Simulation summary

CaIn3 [Pm-3m] / PBEsol / cell volume V (4 atoms) 99.57 Å³ / volume per atom 24.89 Å³
α′-CoFe / PBEsol / unit cell volume (2 atoms) 21.93 Å³
K3MnO3 [P2_1/c] / r2SCAN+U / volume of the conventional unit cell 506.0 Å³ / number of formula units Z 4
ZrNbSi4C6 [Pmm2] / PBEsol / cell volume (Z = 1) 141.7 Å³